* CuAgWNb (Pmm2, orthorhombic): DFT-LDA conventional cell volume 59.88 Å³, number of atoms in the cell 4, volume per atom 14.97 Å³
* In2Cu5Lu3O10 (C2/m, monoclinic): DFT (r2SCAN) volume of the conventional unit cell 571.6 Å³, number of formula units Z 2, volume per atom 14.29 Å³
* BiGaCo4 (P-6m2, hexagonal): DFT (PBE) unit-cell volume 82.17 Å³, number of formula units Z 1, volume per atom 13.69 Å³
* GdBiI6 (C2): r²SCAN+rVV10 conventional cell volume 693.0 Å³, number of atoms in the cell 16, volume per atom 43.31 Å³
* Al2SbAs (Cmmm, orthorhombic): DFT (r2SCAN) unit-cell volume 437.3 Å³, number of formula units Z 4, volume per atom 27.33 Å³
* UAg2Cs2Te4 (C2/m, monoclinic): r²SCAN+rVV10 unit cell volume (18 atoms) 626.9 Å³, volume per atom 34.83 Å³
* ordered Ge0.5Si0.5Se2 (I-4, tetragonal): r²SCAN+rVV10 unit cell volume 315.5 Å³, number of atoms in the cell 12, volume per atom 26.29 Å³
* SrAg2SiS4 (I222): r²SCAN+rVV10 unit cell volume 345.0 Å³, number of atoms in the cell 16
* OsFeBa2O6 (R-3m, rhombohedral): r²SCAN+U unit-cell volume (hexagonal axes) 820.8 Å³, number of atoms in the cell 60
* InAgAu4 (C2/m, monoclinic): PET-OMat-S (machine-learned potential) unit cell volume 222.7 Å³, number of formula units Z 2, volume per atom 18.56 Å³
* SnAgMg (F-43m, cubic): DFT (r2SCAN) volume of the unit cell 271.8 Å³, number of formula units Z 4
* Nb3Rh4Pd (Pmma): DFT (r2SCAN) unit-cell volume 243.2 Å³, number of formula units Z 2, volume per atom 15.20 Å³
* GaScO3 (Pna21, orthorhombic): DFT (r2SCAN) unit cell volume 452.4 Å³, number of atoms in the cell 40, volume per atom 11.31 Å³
* Xe (P63/mmc, hexagonal): rVV10 unit cell volume 108.8 Å³, number of atoms in the cell 2
* Cu3Ru2Y (P6/mmm, hexagonal): DFT (PBEsol) volume of the conventional unit cell 89.67 Å³, number of atoms in the cell 6
* LiSc5Zr3N9 (Cm): DFT (r2SCAN) conventional cell volume 414.4 Å³, number of atoms in the cell 36